Calculated properties

| compound | symmetry | functional | remark | result |
|---|---|---|---|---|
| BaRh2Si2 | I4/mmm, #139 | the RPA on formation and cohesion (on r2SCAN's orbitals) | - | E_f (RPA) -0.82 eV/atom; atomisation energy per atom within the random phase approximation (RPA) 5.22 eV/atom |
| Li4InF7 | F-43m, #216 | the RPA on formation and cohesion (on r2SCAN's orbitals) | from fcc In | E_f (RPA) -3.003 eV/atom |
| SrAl2Sb2O7 | R-3 | the RPA on formation and cohesion (on r2SCAN's orbitals) | - | E_f (RPA) -2.58 eV/atom; atomisation energy per atom within the random phase approximation (RPA) 5.13 eV/atom |
| Mn2Co3Si | Cmmm, #65 | the RPA on formation and cohesion (on r2SCAN's orbitals) | from α-Mn and ferromagnetic hcp Co | E_f (RPA) -0.22 eV/atom |